First-principles data

Holes in Ga2AlAsTe3 (space group Cm) was studied in r2SCAN + spin-orbit coupling (remark: The undoped crystal's own electrons and holes change the coefficient by 10 μV/K or more up to 10¹⁹ per cm³ at 600 K and up to 10¹⁹ at 900 K, and the second set's often at heavier doping and lower temperature too. Those values, of which some even have their sign reversed, hang on the gap, and on giving electrons and holes the same relaxation time. r2SCAN usually makes a gap too narrow. HSE06 gives these bands a gap of 0.75 eV), where its Seebeck coefficient at 600 K and a carrier concentration of 1e+18 cm⁻³ equals 109 uV/K, its Seebeck coefficient at 600 K and a carrier concentration of 1e+19 cm⁻³ equals 374 uV/K, its Seebeck coefficient at 600 K and a carrier concentration of 1e+20 cm⁻³ equals 203 uV/K and its Seebeck coefficient at 600 K and a carrier concentration of 1e+21 cm⁻³ equals 50 uV/K.